Simulation summary

MgO3Sb (space group R-3); TASK; mean electron mass 0.67 m_e
Cl6MnNaV (space group P-31c); r2SCAN+U; mean spins with what they induce (Mn) 5 μB; mean spins with what they induce (V) 2 μB